DFT results

Calculations on CaThN2 in R-3m with DFT (r2SCAN) yield a net moment of 0.00 μB/atom.